First-principles data

Task: estimate the PET-MAD-S 1.6+D3(BJ) (machine-learned potential) result for an atomically thin sheet of 6R-plumbous iodide (4-layer stack).
Answer: cleaving energy 0.19 J/m^2

Task: estimate the PBE+D3(BJ) result for a sheet of MoW2S6 (space group Cm) (1 layer).
Answer: cleaving energy 0.55 J/m^2

Task: estimate the rev-vdW-DF2 result for a sheet of SnSb2Te4 (space group R-3m) (2 layers) (remark: doubtful).
Answer: cleaving energy 0.36 J/m^2

Q: What does optB88-vdW give for an atomically thin sheet of Ti₂Te₂P (space group R-3m) (2-layer stack)?
A: The cleaving energy is 0.39 J/m^2.

Q: What does DFT (LDA) give for an atomically thin sheet of MoOS (space group P4/nmm) (1L)?
A: The cleaving energy is 0.33 J/m^2.

Q: What does DFT (LDA) give for an atomically thin sheet of litharge (plumbous oxide) (3-layer stack)?
A: The cleaving energy is 0.33 J/m^2.

Q: What does r²SCAN+D3(BJ)-ATM give for an atomically thin sheet of 3R-moly disulfide (space group R3m) (4-layer stack)?
A: The cleaving energy is 0.32 J/m^2.

Q: What does SevenNet-l3i5+D3(BJ) (machine-learned potential) give for a sheet of GaS (space group R-3m) (2 layers)?
A: The cleaving energy is 0.30 J/m^2.

Q: What does optB88-vdW give for an atomically thin sheet of SnBiSbTe₄ (space group R3m) (1L)?
A: The cleaving energy is 0.37 J/m^2.

Task: estimate the PBE+D3(BJ) result for an atomically thin sheet of MgCdI₄ (space group C2/m) (1L).
Answer: cleaving energy 0.22 J/m^2

Task: estimate the MACE-MPA-0+D3(BJ) (machine-learned potential) result for an atomically thin sheet of WSSe (space group P-3m1) (4-layer stack).
Answer: cleaving energy 0.48 J/m^2

Q: What does PBE+D3(BJ) give for an atomically thin sheet of rhombohedral diantimony triselenide (2-layer stack)?
A: The cleaving energy is 0.42 J/m^2.